{"formula": "UNi4Cu", "sg": "F-43m", "case": "(111) surface", "xc": "r2SCAN", "adsorption energy of O by r2SCAN [eV]": -1.29, "adsorption energy of C by r2SCAN [eV]": 2.37, "adsorption energy of C less that of O by r2SCAN [eV]": 3.658}
{"formula": "Cu6ZrO8(1 1 0) surface", "sg": "Fm-3m", "xc": "r2SCAN", "adsorption energy of O by r2SCAN [eV]": 2.62, "adsorption energy of OH by r2SCAN [eV]": 0.57, "adsorption energy of O less that of OH by r2SCAN [eV]": 2.04}
{"formula": "ZrSn2(1 1 1) surface", "sg": "Fddd", "case": "slab: large", "xc": "r2SCAN", "adsorption energy of O by r2SCAN [eV]": -1.35}